Computed values

Within r2SCAN+rVV10, Ba4AuAsO [Cmcm, No. 63] is found to have an EFG tensor eigenvalue Vzz for As of -5.83 ×10²¹ V/m², a ηQ(As) of 0.02, an As quadrupolar coupling constant CQ (absolute value) of 43.9 MHz, a highest As NQR frequency of 21.9 MHz, an EFG tensor eigenvalue Vzz for O of 3.87 ×10²¹ V/m² and a ηQ(O) of 0.00.

Within r2SCAN meta-GGA, Y2CuAuAl6 [P4mm, No. 99] is found to have an ε″ (interband, 0.5 eV) of 30, an ε″ (interband, 0.75 eV) of 49, an ε″ (interband, 1 eV) of 29, an ε″ (interband, 1.25 eV) of 32, an ε″ (interband, 1.5 eV) of 32 and an ε″ (interband, 2 eV) of 27.

A neutral Au-on-Nb antisite defect (next to 14 Nb) in Nb5Au2 [I4/mmm, No. 139] (35-site supercell) was studied in r2SCAN meta-GGA, where its average outward relaxation of the first-neighbor shell around the defect equals 0.015 Å and its maximum host-atom displacement Δr_max equals 0.045 Å.

Y3Rh2Pt [P4/mmm, No. 123] (keeping the Sc3Rh2Pt lattice) was studied in r2SCAN meta-GGA, where its mean NN distance equals 2.798 Å and its mean Y-site bond distance (CN = 8) equals 2.803 Å.

TaVCr [Cmcm] was studied in DFT (PBEsol), where its atomic volume equals 14.1 Å^3/atom.

Ba3Zn3Ga2 [Cmcm] was studied in r2SCAN meta-GGA, where its NN Zn–Ga separation equals 2.59 Å and its NN Ba–Zn separation equals 3.36 Å.

Within r2SCAN meta-GGA, Mn2CoInN [P4/mmm] is found to have a net magnetic moment μ of 0.00 μ_B/atom.

La incorporated on the Sr sublattice in Sr2(CN2)Cl2 [C2/m, No. 12] was studied in r2SCAN with HSE06 band edges, where its emission linewidth at 300 K for hole capture by the -1 charge state equals 0.79 eV.

Y3Mn4Ge4 [Immm, No. 71] was studied in r2SCAN meta-GGA, where its Bader partial charge averaged over Y sites equals 1.62 e, its Bader partial charge averaged over Mn sites equals 0.27 e and its Bader partial charge averaged over Ge sites equals -1.49 e.

Rb2CrO3 [C2/c] was studied in r2SCAN+U, where its mean Bader basin volume V_Bader of Rb equals 23.7 Å³, its mean Bader basin volume V_Bader of Cr equals 7.8 Å³ and its mean Bader basin volume V_Bader of O equals 15.6 Å³.

Within r2SCAN with HSE06 band edges, In vacancy in Ag2InGaO4 [P-3m1] (remark: further charges may be stable) is found to have a (+/2-) charge transition level above the VBM of 0.47 eV, a (+/2-) charge transition level below the CBM of 1.28 eV, a (2-/3-) charge transition level above the VBM of 1.11 eV and a (2-/3-) charge transition level below the CBM of 0.64 eV.

N incorporated on the S sublattice in ordered Mg0.25Cd0.75S [P-43m, No. 215] was studied in r2SCAN+rVV10 with HSE06 band edges, where its no. of unpaired e⁻ (charge +2) equals 1, its no. of unpaired e⁻ (charge 0) equals 1 and its no. of unpaired e⁻ (charge -1) equals 0.00.